Simulation summary

Formula & Space group & Case & experiment & Functional & Remark & Result \\
\hline
amorphous GeO2 & - & Ta on Ge's site, mean over sites & - & HSE06 & this method failed its lab check; a learned potential made the glass; the carrier often lies away from the defect & ε(+1/0) − Ev 4.74 eV; donor ionization energy (+1/0) 0.48 eV; acceptor ionization energy (0/-1) 4.02 eV; Ec − ε(0/-1) 1.21 eV; ε(+1/-1) − Ev 4.38 eV; Ec − ε(+1/-1) 0.85 eV \\
Y3Ni4Ge4 & Immm & - & - & r²SCAN+rVV10 & - & E_f -0.78 eV per atom \\
SnGe2Br6 & P-3m1 & - & - & r²SCAN+rVV10 & - & electron mass m* in the basal (ab) plane 0.32 m₀; electron effective mass along c 9.6 m₀ \\
cubic Ti3Zn2O & P4_132, #213 & - & - & r²SCAN, harmonic & - & maximum phonon energy ħω_max (r²SCAN) 489 cm⁻¹; lowest r2SCAN vibrational frequency among modes that double the unit cell (negative for an imaginary mode) 92 cm⁻¹; r2SCAN first phonon gap ω_top/ω_bottom (no gap = 1) 1.35; volumetric heat capacity at 298 K in the harmonic approximation (r2SCAN) 2.769 MJ/(m³·K) \\
orthorhombic DyNiC2 & Amm2, #38 & - & - & r2SCAN & - & reflectance at a wavelength of 450 nm 33 %; reflectance at a wavelength of 550 nm 39 %; reflectance at a wavelength of 633 nm 45 %; reflectance at a wavelength of 650 nm 45 % \\
Sc4Co7Ge6 & Im-3m & (100) surface, ending in half a plane of Sc4Co2 over Ge & - & r2SCAN & - & work function 3.26 eV \\
Ti4Ru3Ga & P4/mmm & - & - & r2SCAN & - & real part of the dielectric function at 633 nm 13; imaginary part of the relative permittivity at 633 nm 31 \\
tetragonal CaRhSi3 & I4mm, #107 & - & - & r2SCAN & - & reflectance at a wavelength of 450 nm 51 %; reflectance at a wavelength of 550 nm 53 %; reflectance at a wavelength of 633 nm 63 %; reflectance at a wavelength of 650 nm 63 % \\
CuSe2(010) (Pnnm)/Ca2Nb2O7(110) (Fd-3m) contact & - & - & - & r²SCAN+rVV10 with HSE06 band edges & this method failed a lab check: a barrier's change between two metals on one substrate & n-type Schottky barrier 1.37 eV; p-type Schottky barrier 1.56 eV \\
LuNiBC & P4/nmm & - & - & r2SCAN & - & principal EFG component Vzz at the Lu site 9.10 ×10²¹ V/m²; lutetium electric field gradient (EFG) asymmetry parameter 0.00; magnitude of e²qQ/h at the Lu site 768 MHz; position of the highest-frequency peak in the lutetium NQR spectrum 165 MHz; principal EFG component Vzz at the Ni site 4.21 ×10²¹ V/m²; nickel electric field gradient (EFG) asymmetry parameter 0.00 \\
tetragonal NbRu2Ir & P4/mmm, #123 & - & - & r2SCAN & - & DOS(EF) 0.93 per eV per atom \\
(01-15)-oriented rhombohedral Mg2IrCu3 surface & R-3m, #166 & - & - & r2SCAN & - & work function 4.22 eV \\
rhombohedral Ta2Mo2O11 & R-3m, #166 & p-type carriers & - & HSE06 + spin-orbit coupling & - & peak τ-scaled power factor σS²/τ at 300 K 30 ×10¹⁰ W/(m K² s); peak τ-scaled power factor σS²/τ at 600 K 37 ×10¹⁰ W/(m K² s); peak τ-scaled power factor σS²/τ at 900 K 38 ×10¹⁰ W/(m K² s) \\
CaTi2O4-type Fe3O4 & - & at 15 GPa & Fe3O4 (spinel, Fd-3m) at ambient pressure: saturation moment per atom = 0.583 μB (natural magnetite) & vdW-DF & not the ground state & magnetic moment per atom 1.55 μB/atom \\
tetragonal NiSiP2 & P-4m2, #115 & - & - & HISS & - & calculated E_gap 0.00 eV \\
CaBi2HfO6 & R3 & -3.6% biaxial strain in the (0001) plane & - & r2SCAN & doubtful: two programs disagree under PBEsol & strain-induced change in total energy 27.84 meV per atom \\
LaZnSi & I-4m2 & - & - & r2SCAN & - & principal EFG component Vzz at the Zn site 4.58 ×10²¹ V/m²; zinc electric field gradient (EFG) asymmetry parameter 0.40; magnitude of e²qQ/h at the Zn site 13.5 MHz; position of the highest-frequency peak in the zinc NQR spectrum 3.93 MHz; principal EFG component Vzz at the Si site -2.39 ×10²¹ V/m²; silicon electric field gradient (EFG) asymmetry parameter 0.58 \\
tetragonal HfPd7As2 & I4/mmm, #139 & - & - & r2SCAN & - & DOS(EF) 0.46 per eV per atom \\
tetragonal TaVTi4Ga2 & I4/mmm, #139 & +1% biaxial strain in the (001) plane & - & r2SCAN & - & a 6.040 Å; length of lattice vector c 7.065 Å; crystal density 7.252 g/cm3; average nearest-neighbor distance ⟨dNN⟩ 2.771 Å; minimum first-shell distance around Ga 2.771 Å; maximum first-shell Ga–neighbour separation r_max 3.020 Å \\
rhombohedral Ca4PtAu2 & R-3m, #166 & - & - & r2SCAN & - & free-carrier plasma energy without interband screening 3.33 eV; lowest plasmon energy 2.44 eV; width of the transparent window on the high-energy side of the plasmon 0.00 eV; plasmonic figure of merit −ε′/ε″ at 633 nm 1.3; solar absorptance αs (opaque) 35 %; visible light transmission (VLT) through a 10 nm film 61 % \\
Ca3Bi2Te6 & R-3m & neutral Ca vacancy, site 6c at 0 0 0.28, Ca-rich & - & r²SCAN+rVV10 & - & formation energy of the unrelaxed defect 5.07 eV; ΔM_tot 0.0 Bohr magnetons \\
orthorhombic AgFe2F8 & Pmna, #53 & - & - & r²SCAN+U & - & max. AM spin splitting 0.31 eV; mean altermagnetic band splitting 0.109 eV; energy by which the lowest altermagnetic ordering is favored over its best non-AM competitor 15.3 meV per magnetic atom \\
β-Ga2O3 & C2/m, #12 & (Zn_Ga + S_O) complex & - & HSE06 & - & ε(+3/+1) − Ev 1.74 eV; Ec − ε(+3/+1) 2.45 eV; ε(+1/-1) − Ev 1.97 eV; Ec − ε(+1/-1) 2.22 eV \\
rhombohedral As8Te9 & R-3m, #166 & - & - & r²SCAN+rVV10 & - & 4s orbital population per As atom (occupied states) 1.9; normalized first moment of the occupied As 4s projected density of states about EF -11.13 eV; 4p orbital population per As atom (occupied states) 3.1; normalized first moment of the occupied As 4p projected density of states about EF -4.38 eV; 5s orbital population per Te atom (occupied states) 1.9; normalized first moment of the occupied Te 5s projected density of states about EF -11.57 eV \\